Simulation summary

Compound & Symmetry & Method & Result \\
\hline
monoclinic NaCuZrTe2S & C2/m, no. 12 & r²SCAN & states at the Fermi level per eV per atom of its element (Cu 3d) 0.023; states at the Fermi level per eV per atom of its element (Zr 4d) 0.46; states at the Fermi level per eV per atom of its element (Te 5s) 0.002; states at the Fermi level per eV per atom of its element (Te 5p) 0.056; states at the Fermi level per eV per atom of its element (S 3p) 0.037 \\
hexagonal ScV6Sn6 & P6/mmm, no. 191 & r²SCAN & states at the Fermi level per eV per atom of its element (Sc 3d) 0.25; states at the Fermi level per eV per atom of its element (V 3d) 0.48; states at the Fermi level per eV per atom of its element (Sn 5s) 0.011; states at the Fermi level per eV per atom of its element (Sn 5p) 0.098 \\
tetragonal TiTaMoGa & P4mm, no. 99 & r²SCAN & states at the Fermi level per eV per atom of its element (Ti 3d) 0.48; states at the Fermi level per eV per atom of its element (Ta 5d) 0.49; states at the Fermi level per eV per atom of its element (Mo 4d) 0.17; states at the Fermi level per eV per atom of its element (Ga 4s) 0.007; states at the Fermi level per eV per atom of its element (Ga 4p) 0.12 \\
orthorhombic LuNiGa4 & Cmcm, no. 63 & r²SCAN & states at the Fermi level per eV per atom of its element (Lu 5d) 0.40; states at the Fermi level per eV per atom of its element (Lu 4f) 0.002; states at the Fermi level per eV per atom of its element (Ni 3d) 0.28; states at the Fermi level per eV per atom of its element (Ga 4s) 0.046; states at the Fermi level per eV per atom of its element (Ga 4p) 0.18 \\
monoclinic La6CoGa3 & P21/c, no. 14 & r²SCAN & states at the Fermi level per eV per atom of its element (La 5d) 0.88; states at the Fermi level per eV per atom of its element (La 4f) 0.14; states at the Fermi level per eV per atom of its element (Co 3d) 0.61; states at the Fermi level per eV per atom of its element (Ga 4s) 0.024; states at the Fermi level per eV per atom of its element (Ga 4p) 0.77 \\
monoclinic Ba3CaGa4 & C2/m, no. 12 & r²SCAN & states at the Fermi level per eV per atom of its element (Ba 5d) 0.79; states at the Fermi level per eV per atom of its element (Ca 3d) 0.52; states at the Fermi level per eV per atom of its element (Ga 4s) 0.020; states at the Fermi level per eV per atom of its element (Ga 4p) 0.83 \\